Computed values

| formula | space group | system | theory | result |
|---|---|---|---|---|
| wurtzite ZnO | - | silver at the zinc position paired with indium at the zinc position | r2SCAN | lowest calculated energy vs. the NN pair (charge 0, separation 4.56 Å) 0.15 eV |
| ZB GaAs | - | oxygen at the arsenic position paired with selenium at the arsenic position | r2SCAN | lowest calculated energy vs. the NN pair (charge +2, separation 5.67 Å) -0.03 eV |
| monoclinic Ga<sub>2</sub>O<sub>3</sub> | - | calcium at the gallium position paired with silicon at the gallium position | r2SCAN | lowest calculated energy vs. the NN pair (charge 0, separation 4.47 Å) 0.31 eV |
| cubic BN | - | carbon at the boron position paired with oxygen at the nitrogen position | r2SCAN | lowest calculated energy vs. the NN pair (charge +2, separation 2.99 Å) -0.89 eV |
| α-Al<sub>2</sub>O<sub>3</sub> | R-3c, no. 167 | titanium at the aluminum position paired with zinc at the aluminum position | r2SCAN | lowest calculated energy vs. the NN pair (charge 0, separation 3.85 Å) 0.33 eV |
| C | Fd-3m | Si on C's site next to Si on C's site | r2SCAN | lowest calculated energy vs. the NN pair (charge 0, separation 2.52 Å) -3.20 eV; lowest calculated energy vs. the NN pair (charge 0, separation 2.95 Å) -3.18 eV; lowest calculated energy vs. the NN pair (charge 0, separation 3.56 Å) -3.03 eV |
| rutile GeO<sub>2</sub> | P4<sub>2</sub>/mnm, no. 136 | antimony at the germanium position paired with a germanium vacancy | r2SCAN | lowest calculated energy vs. the NN pair (charge -3, separation 4.41 Å) 0.84 eV |
| monoclinic HfO2 | P21/c | Ba on Hf's site next to Nb on Hf's site | r2SCAN | lowest calculated energy vs. the NN pair (charge -1, separation 4.54 Å) 0.46 eV |
| rhombohedral LaAlO3 | R-3c | N on O's site next to a vacancy of La | r2SCAN | lowest calculated energy vs. the NN pair (charge -4, separation 4.56 Å) -0.12 eV; lowest calculated energy vs. the NN pair (charge -4, separation 4.64 Å) -0.14 eV; lowest calculated energy vs. the NN pair (charge -4, separation 4.65 Å) -0.14 eV; lowest calculated energy vs. the NN pair (charge -4, separation 4.74 Å) -0.16 eV |
| cubic GaP | - | cadmium at the gallium position paired with cadmium at the gallium position | r2SCAN | lowest calculated energy vs. the NN pair (charge -2, separation 5.45 Å) -0.16 eV |
| α-quartz SiO<sub>2</sub> | - | nitrogen at the oxygen position paired with nitrogen at the oxygen position | r2SCAN | lowest calculated energy vs. the NN pair (charge -2, separation 3.56 Å) -0.14 eV; lowest calculated energy vs. the NN pair (charge -2, separation 3.58 Å) -0.12 eV |
| wurtzite AlN | - | germanium at the aluminum position paired with oxygen at the nitrogen position | r2SCAN | lowest calculated energy vs. the NN pair (charge +2, separation 3.08 Å) -0.59 eV; lowest calculated energy vs. the NN pair (charge +2, separation 3.64 Å) -0.66 eV; lowest calculated energy vs. the NN pair (charge +2, separation 4.37 Å) -0.72 eV |